When orthorhombic calcium fluoride is calculated with DFT-PBE, the unit-cell volume is 155.1 Å³ and the number of atoms in the cell is 12.
When lanthanum lutetium bismuth oxide (LaLu5Bi2O6) (space group Cm) is calculated with MACE-MPA-0 (machine-learned potential) (remark: doubtful: it relaxed to a cell whose proportions differ from the given one's by over 8%), the unit-cell volume is 524.0 Å³, the number of atoms in the cell is 28 and the volume per atom is 18.71 Å³.
We ran MACE-MPA-0 (machine-learned potential) on the Li-Ag-Cd compound LiAg2Cd (space group Fm-3m) and found that its unit-cell volume (16 atoms) is 291.8 Å³ and its volume per atom is 18.24 Å³.
We ran DFT-PBEsol on InBF4 (indium(I) tetrafluoroborate) (space group I-42m) and found that its unit-cell volume (12 atoms) is 206.3 Å³.